Simulation summary

formula, symmetry, system, theory, lowest optical phonon frequency at Γ (imaginary shown as negative) [1/cm]
Lu6TeS12, #148, on the lattice of Sc6TeS12, PET-OMat-S (machine-learned potential), 63.93